DFT results

Zr3Co4Ge2Si2 (Immm), neutral Si vacancy, 33-atom cell, from the pure elements / r²SCAN / ΔEf 4.15 eV
K2SnHfSe4 (P2/m), neutral Vac_K center (site 2 of 2), 32-atom cell, from the pure elements / HSE (remark: doubtful: it includes the strain energy of another functional's geometry) / ΔEf 1.82 eV
Ta4NbCN4 (P3m1), neutral Vac_Ta center (site 2 of 4), 40-atom cell, from the pure elements / r²SCAN / ΔEf 3.82 eV
PtNiCuAl3 (P3m1), neutral Cu_Pt center, 36-atom cell, from the pure elements / LDA (remark: doubtful: it includes the strain energy of another functional's geometry) / ΔEf 1.83 eV
Hf3ZrO8 (P1), neutral Hf vacancy, site 1a at 0.53 0.5 0.94, Hf-rich / r²SCAN / ΔEf 15.96 eV
MoFe4Al3 (P4/mmm), neutral Vac_Al center, site 1d at 0.5 0.5 0.5, Al-rich / r²SCAN (remark: ends as Fe on Al's site beside a vacancy of Fe) / ΔEf 1.62 eV
LaPt3PdB (P-31m), neutral Vac_B center, 36-atom cell, from the pure elements / PET-OMAD-S (machine-learned potential) / ΔEf 0.78 eV
half-Heusler LiZnN, neutral Vac_N center, N-rich / r²SCAN / ΔEf 2.46 eV
chalcopyrite AgAlS2 (I-42d), neutral Vac_S center, S-rich / r²SCAN+rVV10 / ΔEf 3.08 eV
Sc2ZrGaN (P4/mmm), neutral Sc interstitial, 40-atom cell, from the pure elements / OFR2 (remark: doubtful: it includes the strain energy of another functional's geometry) / ΔEf 4.29 eV
chalcopyrite AgGaS2 (I-42d), neutral S vacancy, S-rich / r²SCAN / ΔEf 2.57 eV
V13Mo3 (Amm2), neutral Va_V center (site 3 of 7), 32-atom cell, Mo-rich / r²SCAN / ΔEf 2.91 eV
Mg3TeSe2 (Cc), neutral Mg vacancy, site 4a at 0.03 0.41 0.02, Mg-rich / r²SCAN+rVV10 / ΔEf 4.58 eV
CdHg3Zn2S6 (P3m1), neutral S_Hg center (site 3 of 3), 36-atom cell, from the pure elements / r²SCAN / ΔEf 2.28 eV
MgY3Sc3Se8 (R-3m), neutral Vac_Se center (6-fold site), 30-atom cell, from the pure elements / PET-OMat-S (machine-learned potential) / ΔEf 4.05 eV
orthorhombic perovskite NaMgH3, neutral Vac_H center, site 4c at -0.02 0.25 0.08, H-rich / r²SCAN / ΔEf 1.39 eV